Lu2CCl2 (R-3m, #166)
functional: r²SCAN+rVV10
rms atomic displacement of lutetium per Cartesian direction at 298 K: 0.070 Å
rms atomic displacement of carbon per Cartesian direction at 298 K: 0.076 Å
rms atomic displacement of chlorine per Cartesian direction at 298 K: 0.089 Å

Ba2MnTe3 (Pnma)
functional: r²SCAN+rVV10
rms atomic displacement of barium per Cartesian direction at 298 K: 0.117 Å
rms atomic displacement of manganese per Cartesian direction at 298 K: 0.118 Å
rms atomic displacement of tellurium per Cartesian direction at 298 K: 0.114 Å

KNa2BO3 (Pmmn, #59)
functional: r2SCAN
rms atomic displacement of potassium per Cartesian direction at 298 K: 0.137 Å
rms atomic displacement of sodium per Cartesian direction at 298 K: 0.114 Å
rms atomic displacement of boron per Cartesian direction at 298 K: 0.095 Å
rms atomic displacement of oxygen per Cartesian direction at 298 K: 0.119 Å

Mg2NiO3 (C2/m, #12)
functional: r²SCAN+U
rms atomic displacement of magnesium per Cartesian direction at 298 K: 0.063 Å
rms atomic displacement of nickel per Cartesian direction at 298 K: 0.059 Å
rms atomic displacement of oxygen per Cartesian direction at 298 K: 0.064 Å

K6InTe4Cl (P6_3mc, #186)
functional: r²SCAN+rVV10
rms atomic displacement of potassium per Cartesian direction at 298 K: 0.175 Å
rms atomic displacement of indium per Cartesian direction at 298 K: 0.130 Å
rms atomic displacement of tellurium per Cartesian direction at 298 K: 0.158 Å
rms atomic displacement of chlorine per Cartesian direction at 298 K: 0.160 Å

CaIn (I4/mmm)
functional: r2SCAN
rms atomic displacement of calcium per Cartesian direction at 298 K: 0.116 Å
rms atomic displacement of indium per Cartesian direction at 298 K: 0.117 Å

SrBiO2I (Cmcm, #63)
functional: r2SCAN
rms atomic displacement of strontium per Cartesian direction at 298 K: 0.100 Å
rms atomic displacement of bismuth per Cartesian direction at 298 K: 0.091 Å
rms atomic displacement of oxygen per Cartesian direction at 298 K: 0.102 Å
rms atomic displacement of iodine per Cartesian direction at 298 K: 0.127 Å

Cu3TaSe2S2 (Cmm2, #35)
functional: r2SCAN
rms atomic displacement of copper per Cartesian direction at 298 K: 0.121 Å
rms atomic displacement of tantalum per Cartesian direction at 298 K: 0.079 Å
rms atomic displacement of selenium per Cartesian direction at 298 K: 0.100 Å
rms atomic displacement of sulfur per Cartesian direction at 298 K: 0.100 Å

Na5InS4 (P2_1/m, #11)
functional: r2SCAN
rms atomic displacement of sodium per Cartesian direction at 298 K: 0.165 Å
rms atomic displacement of indium per Cartesian direction at 298 K: 0.121 Å
rms atomic displacement of sulfur per Cartesian direction at 298 K: 0.131 Å

delafossite CuScO2 (R-3m, #166)
functional: r2SCAN
rms atomic displacement of copper per Cartesian direction at 298 K: 0.120 Å
rms atomic displacement of scandium per Cartesian direction at 298 K: 0.075 Å
rms atomic displacement of oxygen per Cartesian direction at 298 K: 0.077 Å